DFT results

DFT (LDA) run on NiAs-type CuSn finished: volume of the conventional unit cell (Z = 2) = 70.52 Å³, volume per atom = 17.63 Å³
DFT-r2SCAN run on CoAgNi6 [P2/m] finished: unit cell volume = 91.56 Å³, number of formula units Z = 1
DFT-HSE06 run on rhombohedral AlGa2Ca4 [No. 166] finished: volume of the unit cell (hexagonal axes) = 594.7 Å³, number of atoms in the cell = 21
DFT (LDA) run on tetragonal Cu2Pd3V [No. 123] finished: unit cell volume (Z = 1) = 77.25 Å³
MACE-MPA-0 (machine-learned potential) run on orthorhombic titanium dioxide [No. 62] finished: volume of the conventional unit cell = 207.3 Å³, number of atoms in the cell = 12, volume per atom = 17.28 Å³
r2SCAN+rVV10 run on Al3SbO6 [P-3] finished: unit cell volume (Z = 6) = 669.0 Å³
DFT-r2SCAN run on BaGaSi [Pmmm] finished: volume of the conventional unit cell = 160.4 Å³, number of atoms in the cell = 6, volume per atom = 26.73 Å³
DFT-r2SCAN run on orthorhombic CuLa2CsTe4 [No. 63] finished: unit cell volume (32 atoms) = 1178 Å³, volume per atom = 36.80 Å³